Q: What does r2SCAN with HSE06 band edges give for N on S's site in stannite Cu2ZnSiS4 (I-42m) (in the growth that favours it most)?
A: The formation energy at the VBM for charge state 0 is 2.27 eV and the formation energy at the VBM for charge state -1 is 3.18 eV.

Task: estimate the r2SCAN + SOC result for KHg(CN)2Cl·H2O (Pnma).
Answer: spin splitting ΔEVB 0.00 meV, valence-band spin-splitting coefficient α 0.00 eV Å, conduction-band spin splitting Δc 0.00 meV and spin-splitting parameter α of the conduction band 0.00 eV Å

Task: estimate the DFT (PBEsol) result for the Sr-Al-In compound Sr2AlIn (Cm) (remark: doubtful: the cell and its end members may not have kept one structure).
Answer: SrAl–SrIn mixing energy (R-3m endmembers as reference) 22.70 meV/atom

Task: estimate the r2SCAN+rVV10 result for the gadolinium bismuth bromide GdBiBr6 (C2).
Answer: magnetic moment per atom 0.88 μ_B/atom

Q: What does hybrid DFT (HSE06) give for the cesium magnesium scandium sulfide CsMgScS3 (Cmcm)?
A: The theoretical band gap Eg is 3.30 eV.

Q: What does hybrid DFT (HSE06) give for the lead tantalum niobium oxide PbTaNbO6 (P-31c)?
A: The theoretical band gap Eg is 3.47 eV.

Q: What does r2SCAN + SOC give for holes in CaZn2N2 (P-3m1)?
A: The (PF/τ)_max (300 K) is 9.0 ×10¹⁰ W/(m K² s), the (PF/τ)_max (600 K) is 32 ×10¹⁰ W/(m K² s) and the (PF/τ)_max (900 K) is 59 ×10¹⁰ W/(m K² s).

Task: estimate the M06-SX result for C7H7ClO4 (P-1).
Answer: theoretical band gap Eg 4.04 eV

Task: estimate the DFT (r2SCAN) result for the Ta-Mo-Cr compound Ta6MoCr (I4/mmm) (remark: metallic, and in good metals electrons carry most of the heat).
Answer: Pugh's ratio B/G 2.70, longitudinal acoustic velocity 4.39 km s⁻¹, vt 2.19 km s⁻¹, average sound velocity 2.45 km s⁻¹, ΘD 284 K and minimum lattice thermal conductivity κ_min 0.74 W/m-K

Task: estimate the r2SCAN+rVV10 result for Ba3GeAs4 (Pnma).
Answer: distance to the convex hull 16 meV/atom, crystal binding energy relative to isolated atoms 3.93 eV atom⁻¹ and volumetric mass density 5.39 g/cm³

Q: What does DFT (r2SCAN) give for the La-Pt-Al compound LaPtAl11 (C2/m)?
A: The E_form is -0.33 eV atom⁻¹.

Task: estimate the DFT (r2SCAN) result for PdAuCu2 (R3m).
Answer: softest optical mode frequency at q = 0 (negative if unstable) 55.48 cm^-1

Q: What does DFT (r2SCAN) give for Zn3Se2S (Cc)?
A: The electron Fröhlich parameter αe is 0.427, the binding energy of the electron polaron is 15 meV, the e⁻ polaron eff. mass is 0.16 mₑ, the Fröhlich polaron coupling constant for holes is 0.928, the Eb (hole polaron) is 32 meV and the ⟨ħω_LO⟩ is 34 meV.

Task: estimate the DFT (r2SCAN) result for hexagonal perovskite CsMgCl3.
Answer: softest optical mode frequency at q = 0 (negative if unstable) 36.90 cm^-1

Task: estimate the r2SCAN+rVV10 result for the barium cadmium phosphide Ba2CdP2 (Cmc21).
Answer: distance to the convex hull 0.0 meV/atom, crystal binding energy relative to isolated atoms 3.66 eV atom⁻¹ and volumetric mass density 4.93 g/cm³

Q: What does hybrid DFT (HSE06) give for the calcium palladium rhodium germanide CaPdRhGe2 (I-4m2)?
A: The softest optical mode frequency at q = 0 (negative if unstable) is 126.2 cm^-1.

Task: estimate the DFT (r2SCAN) result for the tantalum oxide Ta2O5 (C2/m) (temperature: 600 K).
Answer: frequency ω at which the normalized cumulative κL reaches 50% 95 cm^-1 and frequency ω at which the normalized cumulative κL reaches 90% 381 cm^-1

Task: estimate the DFT (r2SCAN) result for In3Al2P4As (Imm2).
Answer: softest optical mode frequency at q = 0 (negative if unstable) 55.44 cm^-1, average κL at 300 K 25.18 W/m-K and mean κ_lat of the monoisotopic crystal at T = 300 K 25.25 W/m-K

Task: estimate the MACE-MPA-0 (machine-learned potential) result for the sodium potassium oxide NaKO (R3m).
Answer: softest optical mode frequency at q = 0 (negative if unstable) 161.8 cm^-1

Task: estimate the hybrid DFT (HSE06) result for the cesium copper chloride Cs2CuCl7 (I4/mmm).
Answer: theoretical band gap Eg 1.77 eV

Task: estimate the DFT (r2SCAN) result for Ca2BN2Cl (R-3m).
Answer: magnetic moment per atom 0.00 μ_B/atom

Q: What does MGGAC give for the titanium gold indium nitride Ti4AuInN2 (P-6m2)?
A: The theoretical band gap Eg is 0.00 eV.

Q: What does hybrid DFT (HSE06) give for KSr2Cr2F11 (I4/mmm)?
A: The theoretical band gap Eg is 5.96 eV.

Q: What does DFT (r2SCAN) give for the 119Sn Mössbauer spectrum of In-Ga-Sn compound In2GaSn (Fm-3m)?
A: The δIS (Sn, rel. to CaSnO3 or SnO2) is 2.77 mm/s and the electric quadrupole splitting at the tin nucleus is 0.00 mm/s.